Simulation summary

Q: What does r²SCAN+rVV10 shifted to the HSE06 gap give for C16H10F2N2 [P21/c]?
A: The RI at 589 nm (vibration direction 15° from a) is 1.60, the b-axis refractive index at 589 nm is 2.00 and the refractive index n for 589 nm light polarised at 13° to the c axis is 2.36.

Task: estimate the DFT-LDA result for β-diarsenic tritelluride [R-3m] (ε_[0001] = -3%, uniaxial).
Answer: lowest q = 0 optical phonon frequency ν_opt (minus sign if imaginary) 43.01 cm⁻¹

Task: estimate the r²SCAN shifted to the HSE06 gap result for Cu7P12S9Cl7 [P63mc].
Answer: refractive index perpendicular to the c axis at 589 nm 2.68 and refractive index n in the crystallographic c direction at λ = 589 nm 2.42

Q: What does r2SCAN meta-GGA give for Nb4Ir5Ga [Pmmm]?
A: The V/N is 15.6 A^3/atom.

Task: estimate the r2SCAN meta-GGA result for BaPdSbO6 [P312].
Answer: V/N 15.5 A^3/atom

Task: estimate the r2SCAN meta-GGA result for HfNi4Al3 [P4/mmm].
Answer: plasma energy ħω_p 5.06 eV, RMS Fermi velocity 5.20 ×10⁵ m/s, λ × ρ0 10.3 ×10⁻¹⁶ Ω m², minimum plasma frequency 5.04 eV, Drude plasma energy (maximum over directions) 5.11 eV and resistivity–mean free path product along the best axis 9.82 ×10⁻¹⁶ Ω m²

Q: What does r²SCAN with spin–orbit coupling give for Hg3AsS4Cl [P63mc]?
A: The intrinsic carrier concentration ni at T = 900 K is 3.1e+15 cm^-3.

Q: What does r²SCAN+U+rVV10 give for chalcophanite (ZnMn3O7·3H2O)?
A: The effective mass of holes in the a–b plane is 10 m0 and the effective mass of holes in the c direction is 7.8 m0.

Task: estimate the r²SCAN+rVV10 result for GaSiPS [P3m1] (calculated at 600 K).
Answer: median speed of heat-carrying phonons along the lowest-κ direction 1.5 km/s and τ_median of heat carriers along the axis of smallest κ 45 ps

Task: estimate the DFT-LDA result for a freestanding sheet of Lu2CCl2 [R-3m] (1-layer slab).
Answer: hole effective mass (harmonic mean over directions) 0.700 m0

Task: estimate the r²SCAN+rVV10 and r²SCAN result for SrLaPSe [R3m].
Answer: Fröhlich α (electrons) 1.11, polaron binding energy E_pol (electron) 35 meV, polaronic electron mass 0.49 m0, hole Fröhlich parameter αh 1.50, binding energy E_pol of a hole polaron 47 meV and polaronic hole mass 1.1 m0

Q: What does r2SCAN meta-GGA give for PdCd2Ga [F-43m]?
A: The E_f is -0.14 eV atom⁻¹.